Simulation summary

With r2SCAN, we obtain for monoclinic Ca₂RuNbO₆ (space group P2₁/m, #11) a D_calc of 5.22 g/cc.
Calculations on CuZn2Ta2O8 (space group C2/c) with r²SCAN shifted to the HSE06 gap yield an optical absorption edge at 1 μm⁻¹ (direct transitions only) of 3.41 eV, a calculated energy difference ΔE (absorption onset minus band gap) of 0.03 eV, an optical absorption edge at 10 μm⁻¹ (direct transitions only) of 4.82 eV, an α_dir(589 nm) of 0.00 per μm and a η_max of an ideal 0.5 μm thick solar cell (direct transitions only) of 1.3 %.